{"formula": "orthorhombic Rb2AgBrF3", "sg": "Amm2", "xc": "r2SCAN", "net spin moment [μ_B/atom]": 0.00}
{"formula": "RhAs4", "sg": "P21/c", "xc": "r2SCAN", "density of states at the Fermi energy [per eV per atom]": 0.19}
{"formula": "tetragonal SrAl4Sb2O12", "sg": "I4/m", "case": "evaluated at temperature T = 300 K", "xc": "r2SCAN", "median mean free path (MFP) of heat-conducting phonons [nm]": 23, "median vg (heat carriers) [km s⁻¹]": 3.1, "median lifetime of heat-carrying phonons [ps]": 8.1}
{"formula": "orthorhombic Bi2O2(SeO4)", "sg": "Ccce", "case": "lanthanum substituting for bismuth (La_Bi), Δμ from equilibrium with the host's decomposition products", "xc": "r2SCAN with HSE06 band edges", "formation energy in the +3 charge state with the Fermi level at the valence band maximum [eV]": -1.34}
{"formula": "trigonal Co2Rh7", "sg": "P-31m", "xc": "r2SCAN", "EFG Vzz (Co) [×10²¹ V/m²]": -0.50, "EFG asymmetry (Co)": 0.00, "Co quadrupolar coupling constant CQ (absolute value) [MHz]": 5.11, "highest Co NQR frequency [MHz]": 1.10}
{"formula": "orthorhombic FrHgPo", "sg": "Immm", "xc": "r2SCAN+rVV10", "hole effective mass along c [m₀]": 0.062, "effective hole mass parallel to a [m₀]": 0.91, "hole effective mass along [010] [m₀]": 16}
{"formula": "Mg3Y3Cu2Zn", "sg": "P31m", "case": "Fe substituting for Cu, 1 in 6", "xc": "PBEsol", "near-Fermi-level density of states (DOS, window half-width ≈ 0.4 eV) [states/eV per atom]": 0.810}
{"formula": "orthorhombic IrAsS", "sg": "Pca21", "xc": "r2SCAN", "remark": "signs depend on the cell's orientation", "ionic contribution to the electro-optic coefficient r33 [pm/V]": 0.16, "ionic contribution to the electro-optic coefficient r23 [pm/V]": 0.03, "ionic contribution to the electro-optic coefficient r42 [pm/V]": -0.03, "ionic contribution to the electro-optic coefficient r13 [pm/V]": 0.03, "ionic contribution to the electro-optic coefficient r51 [pm/V]": 0.01}
{"formula": "orthorhombic CsCuAmS3", "sg": "Cmcm", "xc": "r2SCAN+rVV10", "EFG Vzz (Cs) [×10²¹ V/m²]": 7.34, "EFG asymmetry (Cs)": 0.71, "Cs quadrupolar coupling constant CQ (absolute value) [MHz]": 0.609, "highest Cs NQR frequency [MHz]": 0.124, "EFG Vzz (Cu) [×10²¹ V/m²]": -0.57, "EFG asymmetry (Cu)": 0.63}
{"formula": "monoclinic Th2NBr3", "sg": "C2/m", "xc": "r2SCAN+rVV10", "electron effective mass at 23° from the normal to the ab plane [m₀]": 1.7, "electron effective mass along [010] [m₀]": 3.3, "effective mass of electrons in the [10−1] direction [m₀]": 10}
{"formula": "triclinic Pr10C4Br15", "sg": "P-1", "xc": "r2SCAN+rVV10", "Pr 5d partial density of states at the Fermi level per eV per Pr atom": 0.28, "C 2p partial density of states at the Fermi level per eV per C atom": 0.006, "Br 4p partial density of states at the Fermi level per eV per Br atom": 0.025}
{"formula": "AgCu2SbSe4", "sg": "I-42m", "xc": "SG4", "average volume per atom [Å^3/atom]": 23.5}
{"formula": "monoclinic InSbSe4", "sg": "P2/m", "xc": "r2SCAN+rVV10", "D(EF) with spin-orbit interaction [per eV per atom]": 0.11}
{"formula": "amorphous lanthanum-oxygen (40 at.% La and 60 at.% O)", "case": "silver interstitial (Ag_i), average over sites", "xc": "HSE06", "remark": "this method missed its lab check; a learned potential made the glass", "vertical defect level above Ev, charge state +3 to +2 [eV]": 2.45, "vertical charge transition level below the CBM, charge +3 to +2 [eV]": 2.25, "vertical defect level above Ev, charge state +2 to +1 [eV]": 2.32, "vertical charge transition level below the CBM, charge +2 to +1 [eV]": 2.43, "vertical defect level above Ev, charge state 0 to +1 [eV]": 1.78, "vertical charge transition level below the CBM, charge 0 to +1 [eV]": 2.97}
{"formula": "monoclinic ScGa2AlO6", "sg": "C2/c", "xc": "r2SCAN", "rms vibrational amplitude of scandium along a single axis at T = 0 K [Å]": 0.041, "rms vibrational amplitude of gallium along a single axis at T = 0 K [Å]": 0.036, "rms vibrational amplitude of aluminum along a single axis at T = 0 K [Å]": 0.044, "rms vibrational amplitude of oxygen along a single axis at T = 0 K [Å]": 0.052}
{"formula": "triclinic BaCrSn2F8", "sg": "P-1", "case": "evaluated at temperature T = 300 K", "xc": "r2SCAN+U+rVV10", "median mean free path (MFP) of heat-conducting phonons [nm]": 7.5, "median vg (heat carriers) [km s⁻¹]": 1.9, "median lifetime of heat-carrying phonons [ps]": 3.7}